First-principles data

ordered CdS₀.₅Se₀.₅ [P3m1] / PET-MAD-S 1.6 (machine-learned potential) / unit-cell volume (12 atoms) 324.3 Å³
Mg₃Sn [Pm3̄m] / PW91 / volume of the unit cell (4 atoms) 90.62 Å³
Pd₃AgAuSn [Pm] / HSE / unit cell volume (Z = 1) 99.71 Å³
Sr₆IrO [P3̄1m] / r2SCAN+SOC / volume of the conventional unit cell (Z = 1) 322.3 Å³ / volume per atom 40.29 Å³
TiTaAg₂ [P4/mmm] / EAM (force field) (remark: doubtful: it relaxed to a cell whose proportions differ from the given one's by over 8%) / cell volume V (4 atoms) 70.45 Å³ / volume per atom 17.61 Å³
TaAu₂ [I4/mmm] / HSE / unit-cell volume (6 atoms) 103.5 Å³ / volume per atom 17.25 Å³
Li₅Ti₁₀B₂₄ [P2/m] / r²SCAN / volume of the conventional unit cell 387.3 Å³ / number of formula units Z 1 / volume per atom 9.930 Å³
Ba₃Ge₄Te [R3c] / r2SCAN+rVV10 / cell volume V (hexagonal axes) 1661 Å³ / number of atoms in the cell 48 / volume per atom 34.61 Å³
Ti₃AlC₂ MAX phase / TM / volume of the conventional unit cell 150.8 Å³ / number of formula units Z 2 / volume per atom 12.57 Å³
Ca₃Ag₆Sn₄Si₂ [C2/m] / PET-MAD-S 1.6 (machine-learned potential) / cell volume 680.8 Å³ / number of atoms in the cell 30
AlAsO₄ [P2/c] / GGA-PBEsol / volume of the conventional unit cell (Z = 2) 106.6 Å³
ordered MgSiP₁.₅As₀.₅ [C2] / r2SCAN+D4 / cell volume 339.8 Å³ / number of atoms in the cell 16
Al₂O₃ [R3m] / PET-MAD-S 1.6+D3(BJ) (machine-learned potential) / cell volume (hexagonal axes) 134.7 Å³ / number of atoms in the cell 15
Ga₂SiTe [I4̄2d] / GGA-PBEsol / cell volume 413.0 Å³ / number of atoms in the cell 16 / volume per atom 25.81 Å³
Bi2TeCl [R-3m] / r2SCAN+rVV10 / conventional cell volume (hexagonal axes, Z = 6) 819.6 Å³
Hf₂PdCu [P4/mmm] / PET-MAD-S 1.6 (machine-learned potential) / cell volume V 69.51 Å³ / number of formula units Z 1